Computed values

VRu3 in Pm-3m, No. 221
functional: PET-OMat-S (machine-learned potential)
cell volume: 54.87 Å³
number of formula units Z: 1

CaBeC in P42/mmc
functional: DFT-r2SCAN
cell volume (Z = 2): 88.50 Å³

BaB2C2 in I4/mcm, No. 140
functional: DFT-PBEsol
cell volume: 259.6 Å³
number of formula units Z: 4
volume per atom: 12.98 Å³

Y2ScIrGa3Ge2 in Amm2
functional: DFT-HSE06
cell volume (18 atoms): 338.7 Å³